Formula, Space group, System, Functional, "Ead (intact CH4, r2SCAN) [eV]"
IrPt6CuSi4, P-43m, (111) surface, DFT (r2SCAN), -0.16